DFT results

Task: estimate the r²SCAN result for Ca3Au (Pnma).
Answer: unit cell volume 527.0 Å³, number of formula units Z 4 and volume per atom 32.94 Å³

Task: estimate the PET-OMAD-S (machine-learned potential) result for Al₃Ga₃N₅P (No. 8).
Answer: unit cell volume (24 atoms) 294.2 Å³

Task: estimate the r²SCAN result for SnCa₂O₄ (No. 55).
Answer: unit cell volume 183.7 Å³, number of atoms in the cell 14 and volume per atom 13.12 Å³

Q: What does PBE give for InAlCdTe₄ (No. 82)?
A: The unit cell volume (14 atoms) is 489.2 Å³.

Task: estimate the rVV10 result for SnCuO₂ (No. 12).
Answer: unit cell volume (Z = 4) 281.7 Å³

Task: estimate the r²SCAN+U result for Mn₂NiCaO₆ (No. 65).
Answer: unit cell volume (20 atoms) 203.8 Å³ and volume per atom 10.19 Å³

Q: What does PBEsol give for ZnFr₄As₂ (No. 166)?
A: The unit cell volume (hexagonal axes, 21 atoms) is 952.6 Å³.

Task: estimate the PBE+D3(BJ) result for willemite-II Si₃N₄ (No. 220).
Answer: unit cell volume 268.2 Å³ and number of atoms in the cell 28

Task: estimate the r²SCANh result for HfTi7O16 (P1).
Answer: unit cell volume 261.8 Å³ and number of atoms in the cell 24

Q: What does r²SCAN+D3(BJ) give for GeI3 (R-3)?
A: The unit cell volume (hexagonal axes, 24 atoms) is 1027 Å³.

Task: estimate the r²SCAN result for SnC₃Si₁₂ (No. 119).
Answer: unit cell volume 538.2 Å³ and number of atoms in the cell 32

Task: estimate the HSE06 result for Ga₃BN₄ (No. 8).
Answer: unit cell volume (Z = 2) 158.2 Å³